compound	symmetry	functional	remark	result
cubic BN, doped with 10^18.82 cm⁻³ Be, grown at 1100 °C with anion share 0.3 and 10^−1 bar of hydrogen, annealed at 700 °C	-	r²SCAN	hydrogen from H2 or its compound with the anion, whichever gives it the lower chemical potential; in holes, at the solubility limit	base-10 logarithm of the doping limit per cm³ 16.86
Sc2GeF8	Cmm2	r²SCAN+rVV10	-	D_calc 2.97 g/cm³; atomisation energy per atom 5.46 eV/atom
rhombohedral Li6TlNbO6	R-3m, #166	r²SCAN	-	D_calc 5.08 g/cm³; ΔE vs. competing phases 26 meV per atom; atomisation energy per atom 4.69 eV/atom
hexagonal ScMnNi4	P63mc, #186	r²SCAN	-	volume per atom 12.7 Å3/atom